Calculated properties

Task: estimate the HSE result for orthorhombic Sn₃PbSe₂Te₂ (Fmm2).
Answer: energy of mixing from Pb2SeTe and Sn2SeTe in the Pmm2 structure 4.201 meV/atom